{"formula": "Y2Zn2Te", "sg": "R-3m", "xc": "r2SCAN", "wavelength of the dip in reflectivity [nm]": 550, "dip reflectivity R_dip [%]": 28}
{"formula": "Ba2CaPd3Sb4", "sg": "P-4m2", "xc": "r²SCAN+rVV10", "wavelength of the dip in reflectivity [nm]": 580, "dip reflectivity R_dip [%]": 31}